crystal & functional & conventional cell volume [Å³] & number of atoms in the cell & volume per atom [Å³] \\
\hline
wurtzite zinc(II) selenide & PBEsol & 89.48 & 4 & 22.37 \\